Crystal, Space group, Method, Remark, Result
Ga2PSb, P4/mmm, DFT (PBEsol), -, volume of the unit cell (4 atoms) 80.24 Å³; volume per atom 20.06 Å³
Ge4Sb2BrI, Cm, DFT (PBEsol), -, unit cell volume 422.8 Å³; number of formula units Z 2
Bi4O3Se3, C2, PBE+D3(BJ), -, conventional cell volume (Z = 2) 453.4 Å³
RbKFe2Si2O8, P21, r2SCAN+U+rVV10, -, cell volume 416.1 Å³; number of formula units Z 2
Rb2Tl2BaV2O8, R-3m, r2SCAN+rVV10, -, volume of the conventional unit cell (hexagonal axes) 816.3 Å³; number of atoms in the cell 45
Ca2NbO4, Pbam, r2SCANh, -, volume of the unit cell (14 atoms) 179.3 Å³
ordered K2PtSe0.5S1.5, C2, r2SCAN+SOC, -, unit-cell volume (20 atoms) 498.4 Å³
Ti2MoB6, P6/mmm, r2SCAN meta-GGA, -, unit cell volume (Z = 1) 76.77 Å³; volume per atom 8.530 Å³
Sc5Ag4Zn, P4/mmm, optB86b-vdW, -, cell volume V 193.7 Å³; number of atoms in the cell 10
hexagonal BN, -, DFT-LDA, -, cell volume 34.54 Å³; number of atoms in the cell 4; volume per atom 8.635 Å³
SnGe5, Cm, MACE-MPA-0 (machine-learned potential), -, volume of the unit cell 302.7 Å³; number of formula units Z 2; volume per atom 25.23 Å³
BaCoNiAs2, I-4m2, PET-OMat-S (machine-learned potential), -, cell volume 202.3 Å³; number of atoms in the cell 10; volume per atom 20.23 Å³
IrCoSi2, Pmc21, MACE-MPA-0 (machine-learned potential), -, cell volume 104.2 Å³; number of atoms in the cell 8
HfTiSSe2Te, Pm, r2SCAN+D3(BJ), -, unit-cell volume 147.8 Å³; number of formula units Z 1
HfZrTiN3, P3m1, DFT (PBE), -, unit cell volume (6 atoms) 67.02 Å³
Rb2NaCrCl6, Fm-3m, HSE06 hybrid DFT, -, unit cell volume (40 atoms) 1068 Å³
FeCoNi, I4mm, MACE-MPA-0 (machine-learned potential), -, unit-cell volume (6 atoms) 67.70 Å³; volume per atom 11.28 Å³
Ta3Pd7Au2, I4/mmm, r2SCAN meta-GGA, -, unit cell volume (Z = 2) 374.2 Å³
BeCo3O4, I-42m, PET-OMat-S (machine-learned potential), not the ground state, conventional cell volume (Z = 2) 171.2 Å³
BiSb2Se4, Cmcm, r2SCAN+rVV10, -, cell volume (28 atoms) 764.7 Å³
LiBaLaTeO6, F-43m, r2SCAN+D4, -, unit-cell volume 506.1 Å³; number of formula units Z 4; volume per atom 12.65 Å³
Sc2Al3InN6, Cm, PET-OMAD-S (machine-learned potential), -, cell volume V (Z = 2) 241.8 Å³
Hg2BeSeTe2, P3m1, DFT (PBEsol), -, conventional cell volume 171.9 Å³; number of atoms in the cell 6; volume per atom 28.65 Å³
Na2SrSbF, P4/mmm, HSE06 hybrid DFT, -, volume of the unit cell 117.6 Å³; number of atoms in the cell 5
CoPtSi2Ge2, R-3m, DFT (PBE), -, conventional cell volume (hexagonal axes) 283.8 Å³; number of atoms in the cell 18
Ni3Bi2S2, I213, r2SCAN+rVV10, -, conventional cell volume 501.5 Å³; number of atoms in the cell 28
RhIrBi6, C2/m, r2SCAN+rVV10, -, unit cell volume 903.7 Å³; number of atoms in the cell 32
Ag2MoO2F4, C2/m, r2SCAN+rVV10, -, cell volume V 236.7 Å³; number of formula units Z 2; volume per atom 13.15 Å³
MgNbO3, Pm-3m, r2SCAN meta-GGA, -, unit cell volume (5 atoms) 64.25 Å³
ZrV2C3, I4/mmm, r2SCAN meta-GGA, -, conventional cell volume 125.2 Å³; number of formula units Z 2
Cs, Im-3m, DFT-LDA, -, unit-cell volume (2 atoms) 191.1 Å³
Zr3VCo2, Fmm2, DFT (PBEsol), -, unit cell volume (24 atoms) 388.2 Å³